{"compound": "GaV2O6", "space_group": "Cm", "method": "r2SCAN+U", "unit cell volume (Z = 2) [Å³]": 224.1}